First-principles data

We ran r²SCAN on Bi2ZnTiO6 (space group P4mm, tetragonal) and found that its mass per unit volume is 7.74 g/cm^3.

When Ba8Sb5Te (space group I-4) is calculated with r²SCAN+rVV10, the number of 5p electrons per barium atom in filled states is 6.0, the occupied Ba 5p band centre relative to E_F is -13.24 eV, the number of 5s electrons per antimony atom in filled states is 1.8, the occupied Sb 5s band centre relative to E_F is -7.59 eV, the number of 5p electrons per antimony atom in filled states is 4.9 and the occupied Sb 5p band centre relative to E_F is -0.74 eV.

We ran HSE on Sn in place of Si at the interface of TiSi(111) on Si(001) (1.12×10¹⁴ per cm²) (remark: an idealized interface; the same calculation in r2SCAN failed its lab check) and found that its electron SBH is 0.51 eV and its hole Schottky barrier height is 0.64 eV.

When Ba5In2Bi5 (space group C2/m, monoclinic) is calculated with r²SCAN+rVV10, the G is 14.2 GPa, the elastic modulus is 36.9 GPa, the Poisson's ratio (μ) is 0.30, the mass per unit volume is 6.95 g/cm^3, the inverse volume compressibility is 29.9 GPa and the universal anisotropy is 0.50.

When Ag3InGa2Te6 (space group C2, monoclinic) is calculated with SevenNet-0 (machine-learned potential), the volume is 32.9 Å³/atom.

When Pt2Bi5 (space group C2/c, monoclinic) is calculated with r²SCAN+rVV10, the number of 5d electrons per platinum atom in filled states is 9.0, the occupied Pt 5d band centre relative to E_F is -3.53 eV, the number of 6s electrons per bismuth atom in filled states is 1.9, the occupied Bi 6s band centre relative to E_F is -10.92 eV, the number of 6p electrons per bismuth atom in filled states is 3.1 and the occupied Bi 6p band centre relative to E_F is -2.95 eV.

We ran GGA-PBEsol on Ag5Cu3 (space group P4/mmm, tetragonal) (ε_[110] = -0.75%, uniaxial) and found that its D(E) averaged from about 0.2 eV below to about 0.2 eV above E_F is 0.273 states/eV per atom, its energy difference ΔE with respect to the unstrained lattice is 0.165 meV per atom and its uniaxial stress (+ tensile, − compressive) is -0.652 GPa.

We ran r²SCAN on Sc2GeTe (space group P63/mmc, hexagonal) and found that its unscreened Drude plasma energy is 2.08 eV, its lowest principal unscreened plasma frequency is 1.78 eV, its position of the lowest plasmon resonance is 16.33 eV, its α_s (opaque sample) is 57 %, its daylight transmittance of a 10 nm film is 37 % and its hyperbolic bandwidth is 0.00 eV.

When Mg3Ni2AuIn3 (space group P-62m, hexagonal) is calculated with r²SCAN, the theoretical E_gap with SO coupling is 0.00 eV.

We ran r²SCAN+rVV10 on FrYSe4 (space group P4/nbm, tetragonal) and found that its ΔH_f is -1.36 eV atom⁻¹.

When the (100) surface of AgMgVO4 (space group Pnma) (ending in half a plane of Mg over 3 O, from the bulk band edges) is calculated with HSE, the surface IP is 6.35 eV.

We ran r²SCAN on Sr2NbN3 (space group C2/c, monoclinic) and found that its theoretical direct-gap volume deformation potential a_V is 0.35 eV and its inverse volume compressibility is 76.9 GPa.

We ran GGA-PBEsol on a neutral cadmium-on-mercury antisite defect (CdHg) in ordered Cd0.5Hg0.5S (space group I-42d, tetragonal) (pure-element reservoirs, 32-atom supercell) and found that its formation energy E_f is -0.90 eV.

We ran r²SCAN on HfTaC2 (space group R-3m, rhombohedral) and found that its volume is 11.7 Å³/atom.

When GaAl4N5 (space group Immm) is calculated with r²SCAN, the orientationally averaged effective hole mass (harmonic average) is 0.664 m_e.

When the (10-10) surface of Sm2O2Se (space group P-3m1) (ending in half a plane of Se over SmO) is calculated with r²SCAN, the outward relaxation of surface Se atoms relative to the slab center is 0.15 angstrom.

We ran HSE on a neutral Mn-on-Cr antisite in a sheet of MnCr2O8 (33-atom cell) and found that its IP is 8.94 eV.

When the (110) surface of Sc2MgSi2 (space group P4/mbm, tetragonal) (top layer Sc, then Si) is calculated with r²SCAN, the work function Φ is 2.71 eV.

We ran r²SCAN on a substitutional phosphorus impurity next to the carbon self-interstitial (P_{C}–C_{i}) in diamond (C) (remark: the host may rearrange around P_C–C_i(-1)) and found that its binding energy (P_{C}^{0} + C_{i}^{-} → (P_{C}–C_{i})^{-}, positive means attraction) is 5.42 eV.

When Zr6FeAl2H10 (space group P-62c, hexagonal) is calculated with r²SCAN, the volume is 10.7 Å³/atom.

We ran r²SCAN on Cu2HgSiSe3S (space group Cm, monoclinic) and found that its ΔE(VB1–VB2) is 0.01 eV.

When amorphous SiYOxNy (Si:Y = 70:30, O:N = 64:36) is calculated with r²SCAN with HSE06's shift (remark: a learned potential made the glass), the theoretical Tauc gap is 4.850 eV and the index of refraction (n) for 633 nm light is 1.856.

We ran HSE on nitrogen on the oxygen site (NO) in ordered Sr0.5Ca0.5O (space group I41/amd, tetragonal) and found that its transition level (2+/0) above E_v is 1.25 eV, its transition level (2+/0) below E_c is 3.77 eV, its acceptor ionization energy (0/-) is 2.63 eV and its acceptor level (0/-) below E_c is 2.39 eV.

When YAgS2 (space group I41md, tetragonal) is calculated with r²SCAN, the ΔE(VB1–VB2) is 0.00 eV.